crystal; space group; system; theory; remark; result
Na3Ca3ReO8; R-3m, #166; -; r2SCAN + SOC; -; "spin splitting of the valence band 0.00 meV; linear spin-splitting coefficient for holes 0.00 eV Å; spin-orbit-induced spin splitting in the conduction band 0.00 meV; spin-splitting parameter α of the conduction band 0.00 eV Å"
amorphous ZTO (Sn:Zn = 66:34); -; -; r2SCAN+rVV10; "a learned potential made the glass; this method failed its lab check; its conductivities tend to be low"; "κ_AF at 300 K 0.823 W/mK; thermal diffusivity κ/(ρc) at 300 K 0.324 mm²/s"
Co2MnGa0.75Sb0.25; Fm-3m; random alloy; r²SCAN; -; "ΔE_mix -3.8 meV/atom; interaction parameter Ω -0.081 eV per shared site; net spin magnetization 1.19 μB per atom; density ρ 8.92 g cm⁻³; relative volume deviation from Vegard's law 0.0 %"
amorphous La2Si2O7; -; Cl on the O site (Cl_O), site-averaged, E_F at the VBM, chemical potentials referenced to molecular Cl2 and O2; HSE; "this method failed its lab check; a learned potential made the glass; the carrier often lies away from the defect"; "E_form for charge state 0 4.05 eV; E_form for charge state -1 8.08 eV"